With HSE06, we obtain for MgZnSe2 (space group R3m) an electronic dielectric constant of 5.11, an optical index n of 2.26, a birefringence Δn of 0.033, a reflectivity below the band gap of 0.149 and a clamped-ion polarisability of 13.4 Å³ per formula unit.